DFT results

Within r²SCAN, orthorhombic Al1 Ga3 N2 P1 Sb1 [Imm2] is found to have a volume of the unit cell (Z = 4) of 542.3 Å³ and a volume per atom of 16.95 Å³.
CrSb3Se4S4 [C2/m] was studied in rev-vdW-DF2, where its cell volume V (24 atoms) equals 574.3 Å³.
O3-NaScO2 [R-3m] was studied in HSE06, where its unit-cell volume (hexagonal axes) equals 141.0 Å³, its number of atoms in the cell equals 12 and its volume per atom equals 11.75 Å³.
Within r²SCAN, monoclinic Pd4 Pt1 Rh1 [C2/m] is found to have a cell volume V of 356.2 Å³ and a number of atoms in the cell of 24.
Mg2Cd2SeS3 [P1] was studied in r²SCAN, where its unit cell volume equals 191.5 Å³ and its number of atoms in the cell equals 8.
monoclinic Co2 Pt1 Si4 Ti1 [Pm] was studied in r²SCAN, where its cell volume (8 atoms) equals 107.6 Å³.
Within PBEsol, tI16-B₂CO is found to have a volume of the conventional unit cell (16 atoms) of 102.0 Å³.
tetragonal Hf1 O8 Zr3 [P4̄m2] was studied in PBEsol, where its volume of the unit cell equals 132.5 Å³ and its number of atoms in the cell equals 12.
Within r²SCAN, hexagonal C5 Hf1 W4 [P6₃/mmc] is found to have a unit cell volume (20 atoms) of 214.4 Å³.
Within r²SCAN+SOC, orthorhombic Ga1 Zr3 [Pmmn] is found to have a unit cell volume of 167.1 Å³ and a number of formula units Z of 2.
Within MACE-MPA-0+D3(BJ) (machine-learned potential), monoclinic In1 N4 Y3 [C2/c] is found to have a volume of the unit cell of 447.9 Å³, a number of atoms in the cell of 32 and a volume per atom of 14.00 Å³.
CuInSn [R-3m] was studied in r²SCAN, where its unit cell volume (hexagonal axes) equals 384.6 Å³ and its number of formula units Z equals 6.
Within LAK, mullite-type Bi₂Fe₄O₉ is found to have a conventional cell volume of 420.0 Å³, a number of formula units Z of 2 and a volume per atom of 14.00 Å³.
Within r²SCAN+U, Li2Ni3Co2O8 [P-1] is found to have a conventional cell volume of 135.3 Å³ and a number of atoms in the cell of 15.
triclinic Bi2 Si1 Te5 [P1] was studied in r²SCAN+rVV10, where its unit-cell volume (80 atoms) equals 2728 Å³.
orthorhombic Co1 Cs1 O2 [Fdd2] was studied in HSE06, where its volume of the unit cell (Z = 8) equals 578.6 Å³.
Within r²SCAN, monoclinic Al1 Ga1 In2 N4 [Pm] is found to have a volume of the conventional unit cell of 105.7 Å³ and a number of formula units Z of 1.
Within HSE06, orthorhombic Cr1 La1 Si2 [Cmcm] (remark: not the ground state) is found to have a unit cell volume of 315.6 Å³ and a number of atoms in the cell of 16.
Within AM05, delta-MoN [P6₃mc] is found to have a unit-cell volume (16 atoms) of 156.3 Å³.
Within vdW-DF-cx, rhombohedral Au1 Ba1 Zn2 [R3̄m] is found to have a conventional cell volume (hexagonal axes) of 288.1 Å³ and a number of atoms in the cell of 12.
triclinic Fe1 Li2 O8 W2 [P1̄] was studied in r²SCAN+U, where its unit-cell volume equals 138.3 Å³ and its number of formula units Z equals 1.
Within PBEsol, tetragonal Cu1 Pd3 Pt2 [P4/mmm] is found to have a volume of the conventional unit cell of 84.97 Å³ and a number of formula units Z of 1.
monoclinic I4 Li1 Y1 [P2/m] was studied in r²SCAN+rVV10, where its unit cell volume (6 atoms) equals 221.5 Å³ and its volume per atom equals 36.91 Å³.
rhombohedral Al4C3 [R-3m] was studied in MACE-MPA-0 (machine-learned potential), where its unit cell volume (hexagonal axes, 21 atoms) equals 244.5 Å³.
Within r²SCAN, MoSi3 [P-1] is found to have a volume of the conventional unit cell (80 atoms) of 1205 Å³ and a volume per atom of 15.06 Å³.
Within HSE06, monoclinic Cu1 O3 Ta1 [C2/m] is found to have a unit-cell volume of 565.2 Å³ and a number of atoms in the cell of 40.
spinel MgCr₂S₄ was studied in r²SCANh, where its unit-cell volume (56 atoms) equals 1054 Å³.
Bi2O2Se [I4/mmm] was studied in r²SCAN, where its volume of the conventional unit cell equals 186.6 Å³ and its number of atoms in the cell equals 10.
Within r²SCAN, rhombohedral Ba3 O8 Ta2 [R3̄m] is found to have a unit cell volume (hexagonal axes, Z = 3) of 681.8 Å³.
Cs3AgCu2Cl8 [C2/m] was studied in r²SCAN+U+rVV10, where its volume of the conventional unit cell (28 atoms) equals 822.9 Å³.
Within r²SCAN+U+rVV10, Rb2MnBr4 [I4/mmm] is found to have a unit-cell volume (14 atoms) of 474.9 Å³ and a volume per atom of 33.92 Å³.
wurtzite CdSe [P6₃mc] was studied in PET-MAD-S 1.6+D3(BJ) (machine-learned potential), where its unit cell volume equals 113.4 Å³, its number of formula units Z equals 2 and its volume per atom equals 28.35 Å³.